Computed values

When LaMn2AlGaC (P4mm) is calculated with LDA, the average volume per atom is 14.2 Å3/atom.
We ran r²SCAN+D3(BJ) on PoPBr (P3m1, No. 156) and found that its average volume per atom is 27.8 Å3/atom.
We ran MACE-MPA-0 (machine-learned potential) on Cd3Pb5O8 (Cm, No. 8) and found that its average volume per atom is 19.0 Å3/atom.
When Sr2Rh2As (C2/c, No. 15) is calculated with r2SCAN, the average volume per atom is 22.6 Å3/atom.
We ran r2SCAN on La2Pd2Cu (Immm) and found that its average volume per atom is 22.3 Å3/atom.
When AgTe2Cl (P21/c, No. 14) is calculated with r²SCAN+rVV10, the average volume per atom is 29.2 Å3/atom.
When YBiHf2O8 (P-1, No. 2) is calculated with PBEsol, the average volume per atom is 12.7 Å3/atom.
We ran r2SCAN on PbZr2O2 (I4/mmm) and found that its average volume per atom is 16.3 Å3/atom.